First-principles data

Q: What does DFT-PBEsol give for BaCN$_{2}$ in C2/m?
A: The unit-cell volume (Z = 2) is 159.1 Å³.

Q: What does PET-OMat-S (machine-learned potential) give for AgNaB$_{2}$Te$_{4}$ in I422?
A: The unit-cell volume is 384.4 Å³ and the number of atoms in the cell is 16.